Calculated properties

We ran DFT (LDA) on NaCl-type SeSn and found that its volume of the conventional unit cell is 203.7 Å³ and its number of atoms in the cell is 8.
We ran DFT-PBEsol on NaCl-type SeZn and found that its volume of the conventional unit cell (8 atoms) is 146.3 Å³.
We ran DFT-PBE on NiAs-type CuSn and found that its volume of the conventional unit cell is 77.40 Å³ and its number of formula units Z is 2.
We ran hybrid DFT (HSE06) on In₃O₉VZn₂ (Cm, No. 8) and found that its volume of the conventional unit cell (Z = 2) is 354.0 Å³.
When Al₂Ga₂Li₄Se₃Te₅ (P1, No. 1) is calculated with DFT-PBEsol, the volume of the conventional unit cell is 430.7 Å³ and the number of formula units Z is 1.
We ran DFT (LDA) on Sc2SnSe4 (Fd-3m) and found that its volume of the conventional unit cell is 1458 Å³ and its number of formula units Z is 8.
When GeO₂SiSr₆ (Imm2, No. 44) is calculated with DFT-PBEsol, the volume of the conventional unit cell is 498.4 Å³, the number of formula units Z is 2 and the volume per atom is 24.92 Å³.
We ran DFT (r2SCAN) on Ru2GaP (P21) and found that its volume of the conventional unit cell is 110.0 Å³, its number of formula units Z is 2 and its volume per atom is 13.75 Å³.
We ran hybrid DFT (HSE06) on Cd₄SSe₃ (Pmm2, No. 25) and found that its volume of the conventional unit cell is 224.6 Å³ and its number of atoms in the cell is 8.
We ran EAM (force field) on Al₂Mg₅Ti (C222, No. 21) (remark: doubtful: it relaxed to a cell whose proportions differ from the given one's by over 8%) and found that its volume of the conventional unit cell (Z = 2) is 323.2 Å³.
When AsIrLi₂ (F4̄3m, No. 216) is calculated with DFT-PBE, the volume of the conventional unit cell is 212.6 Å³, the number of formula units Z is 4 and the volume per atom is 13.29 Å³.
We ran HISS on PRu₂SiSr (I4mm, No. 107) and found that its volume of the conventional unit cell (10 atoms) is 176.8 Å³.
When NbRu₇ (P6̄m2, No. 187) is calculated with DFT (r2SCAN), the volume of the conventional unit cell is 112.2 Å³ and the number of formula units Z is 1.
When Fe₇Ge (Fm3̄m, No. 225) is calculated with r2SCAN+rVV10, the volume of the conventional unit cell is 385.3 Å³, the number of formula units Z is 4 and the volume per atom is 12.04 Å³.
We ran r2SCAN+rVV10 on CuRbSe₂TeZr (Cmcm, No. 63) and found that its volume of the conventional unit cell is 661.4 Å³, its number of formula units Z is 4 and its volume per atom is 27.56 Å³.
We ran r2SCAN+rVV10 on Bi₂Cs₄RbTl (P6̄m2, No. 187) and found that its volume of the conventional unit cell (8 atoms) is 402.4 Å³.
We ran PET-OMat-S (machine-learned potential) on Al₃Cu₄Ni₂Pt (P3m1, No. 156) and found that its volume of the conventional unit cell (Z = 1) is 141.9 Å³.
When La₂Mn₆O₁₃Sr₄ (Fmmm, No. 69) is calculated with PBE+U, the volume of the conventional unit cell is 1542 Å³, the number of formula units Z is 4 and the volume per atom is 15.42 Å³.
We ran DFT (r2SCAN) on Ni₂RhV₅ (P4̄m2, No. 115) and found that its volume of the conventional unit cell (Z = 1) is 100.4 Å³.
When CaSe₅Sn₄ (R3̄m, No. 166) is calculated with hybrid DFT (HSE06), the volume of the conventional unit cell (hexagonal axes) is 817.1 Å³ and the number of formula units Z is 3.
We ran SevenNet-0 (machine-learned potential) on AuPd₅V₂ (I4/mmm, No. 139) (remark: not the ground state) and found that its volume of the conventional unit cell is 244.5 Å³ and its number of formula units Z is 2.
When SSe₃Si₂ (Cm, No. 8) is calculated with rVV10, the volume of the conventional unit cell is 327.8 Å³ and the number of atoms in the cell is 12.
When CdMgSTe (I4̄m2, No. 119) is calculated with AM05, the volume of the conventional unit cell (16 atoms) is 366.3 Å³.
We ran rev-vdW-DF2 on anatase O₂Ti and found that its volume of the conventional unit cell (Z = 4) is 137.8 Å³.
We ran vdW-DF-cx on α-OSn (P4/nmm, No. 129) and found that its volume of the conventional unit cell is 68.80 Å³, its number of atoms in the cell is 4 and its volume per atom is 17.20 Å³.
We ran hybrid DFT (HSE06) on La2CuPS5 (Ima2) and found that its volume of the conventional unit cell (Z = 4) is 750.8 Å³.
When CdPo (F4̄3m, No. 216) is calculated with optB88-vdW, the volume of the conventional unit cell (Z = 4) is 322.7 Å³.
We ran DFT (r2SCAN) on Cu₄SbV (P4/mmm, No. 123) and found that its volume of the conventional unit cell is 161.9 Å³ and its number of atoms in the cell is 12.
When Si4Ge3Sn (P3m1) is calculated with hybrid DFT (HSE06), the volume of the conventional unit cell (8 atoms) is 182.2 Å³.
We ran EAM (force field) on Au₃Co₂Fe₂ (I4mm, No. 107) (remark: doubtful: it relaxed to a cell whose proportions differ from the given one's by over 8%) and found that its volume of the conventional unit cell is 190.0 Å³ and its number of formula units Z is 2.
We ran PBE+D3 on ZrSnS3 (Pnma) and found that its volume of the conventional unit cell (Z = 4) is 461.0 Å³.
We ran r2SCAN-L on LiNSeSr₂ (P4/mmm, No. 123) and found that its volume of the conventional unit cell is 107.6 Å³, its number of formula units Z is 1 and its volume per atom is 21.53 Å³.